We ran DFT-PBEsol on In5AlAs6 (P3m1) and found that its volume of the unit cell is 327.9 Å³ and its number of atoms in the cell is 12.
When RuIrPd (P3m1) is calculated with DFT-r2SCAN, the unit-cell volume (6 atoms) is 85.09 Å³.
When WHf4C5 (R-3m) is calculated with DFT-PBE, the cell volume V (hexagonal axes, Z = 3) is 355.7 Å³.
We ran DFT-r2SCAN on Rb2KAgF6 (P2_1/c) and found that its volume of the unit cell (20 atoms) is 370.0 Å³ and its volume per atom is 18.50 Å³.
We ran r2SCAN+rVV10 on BaSr2BN3 (P4mm) and found that its volume of the conventional unit cell is 129.1 Å³ and its number of formula units Z is 1.
We ran DFT-PBEsol on NbCo (Pm-3m) and found that its volume of the unit cell (Z = 1) is 28.13 Å³.
We ran rev-vdW-DF2 on Sn2Pb2SeTe3 (P3m1) and found that its unit cell volume is 317.4 Å³ and its number of formula units Z is 1.
We ran DFT-r2SCAN on GeSiO4 (I4_1md) and found that its volume of the unit cell (24 atoms) is 205.0 Å³ and its volume per atom is 8.540 Å³.
When TaMoRuPt (Pmmm) is calculated with PET-MAD-S 1.6 (machine-learned potential), the conventional cell volume is 61.33 Å³ and the number of atoms in the cell is 4.
We ran DFT-PBE on PdPtSn8 (C222) and found that its unit cell volume is 494.9 Å³ and its number of atoms in the cell is 20.
We ran r2SCAN+rVV10 on Cd3Hg3Se2Te3S (Cm) and found that its cell volume (Z = 2) is 742.5 Å³.
We ran revPBE+D3(BJ) on NaMgAs (P4/nmm) and found that its conventional cell volume (6 atoms) is 129.5 Å³.
We ran DFT-PBEsol on La3Tl3S3TeSe2 (Cm) and found that its volume of the conventional unit cell is 727.6 Å³, its number of formula units Z is 2 and its volume per atom is 30.32 Å³.
When TiGeO4 (C2/m) is calculated with DFT-HSE06, the conventional cell volume (Z = 4) is 259.8 Å³ and the volume per atom is 10.82 Å³.
We ran PET-MAD-S 1.6 (machine-learned potential) on Hg3Cd3SSe5 (P3m1) and found that its unit cell volume is 344.6 Å³ and its number of atoms in the cell is 12.
When Cd3Au2Zn (P4/mmm) is calculated with PET-OMAD-S (machine-learned potential), the cell volume V is 108.3 Å³ and the number of formula units Z is 1.
When Ag2CO3 (silver carbonate) (P6_3/mmc) is calculated with DFT-r2SCAN, the unit-cell volume (12 atoms) is 162.4 Å³.
When Th4N4Cl3F (Cm) is calculated with DFT-r2SCAN, the unit cell volume is 536.2 Å³, the number of formula units Z is 2 and the volume per atom is 22.34 Å³.
When (C4H7N)2(Br2) (C2/m) is calculated with r2SCAN+D4, the cell volume (52 atoms) is 588.6 Å³.
When Ru4Ta3O14 (P4_2/mnm) is calculated with DFT-r2SCAN, the unit cell volume is 464.9 Å³ and the number of atoms in the cell is 42.
When Yb3AgIn2 (P-3m1) is calculated with DFT-r2SCAN, the cell volume V is 155.2 Å³, the number of formula units Z is 1 and the volume per atom is 25.86 Å³.
When TiMoN2 (P-3m1) is calculated with DFT-PBE, the unit cell volume is 158.4 Å³ and the number of formula units Z is 4.
When In2Al3P5 (R3m) is calculated with DFT-r2SCAN, the unit cell volume (hexagonal axes) is 673.8 Å³ and the number of atoms in the cell is 30.
When Ba3Mg8V(PO4)8 (P-3) is calculated with r2SCAN0, the cell volume V is 715.5 Å³, the number of atoms in the cell is 52 and the volume per atom is 13.76 Å³.
When Li2TlSbO4 (I-42m) is calculated with r2SCAN+D4, the unit cell volume is 226.7 Å³ and the number of formula units Z is 2.
When orthorhombic Fe2W3O12 is calculated with r2SCAN+U, the volume of the unit cell is 1141 Å³ and the number of atoms in the cell is 68.
When SrSn3S4 (R3m) is calculated with r2SCAN+rVV10, the cell volume V (hexagonal axes) is 635.3 Å³ and the number of atoms in the cell is 24.
We ran r2SCAN+rVV10 on PbI2 (lead(II) iodide) (P4/nmm) and found that its cell volume is 230.2 Å³, its number of formula units Z is 2 and its volume per atom is 38.36 Å³.
We ran DFT-r2SCAN on LaMg5Ni (Cmcm) and found that its volume of the unit cell is 625.2 Å³, its number of atoms in the cell is 28 and its volume per atom is 22.33 Å³.
When TlAlSe2 (I4/mcm) is calculated with PBEsol+D3, the conventional cell volume is 401.1 Å³ and the number of atoms in the cell is 16.
We ran DFT-PBEsol on Zr3Si3N8 (P-6) and found that its unit-cell volume is 189.0 Å³ and its number of formula units Z is 1.
We ran MACE-MPA-0+D3(BJ) (machine-learned potential) on AuAgO8Cl2 (R3m) and found that its cell volume (hexagonal axes) is 681.7 Å³ and its number of atoms in the cell is 36.